Calculated properties

Task: estimate the revPBE+D3(BJ) result for InAl2P2As (P3m1).
Answer: unit-cell volume 133.5 Å³ and number of atoms in the cell 6

Q: What does HISS give for Rb2Zn2OSe2 (C2/m)?
A: The unit-cell volume is 336.3 Å³, the number of formula units Z is 2 and the volume per atom is 24.02 Å³.

Q: What does r2SCAN+rVV10 give for Te2Br2Cl2 (P1)?
A: The unit-cell volume is 187.6 Å³, the number of formula units Z is 1 and the volume per atom is 31.27 Å³.

Task: estimate the HSE06 result for SrPt2As2 (P2_1/c).
Answer: unit-cell volume (10 atoms) 218.8 Å³

Q: What does r2SCAN+rVV10 give for SnTa2Se4 (R-3m)?
A: The unit-cell volume (hexagonal axes, Z = 3) is 478.6 Å³ and the volume per atom is 22.79 Å³.

Q: What does PBEsol give for In6GeS (P-6m2)?
A: The unit-cell volume is 240.5 Å³ and the number of atoms in the cell is 8.

Q: What does r2SCAN give for BaSrH3I (C2/m)?
A: The unit-cell volume (24 atoms) is 523.6 Å³ and the volume per atom is 21.82 Å³.

Task: estimate the PBEsol result for ordered Sr0.5Ca1.5ZrS2Te2 (Amm2).
Answer: unit-cell volume 768.2 Å³ and number of atoms in the cell 28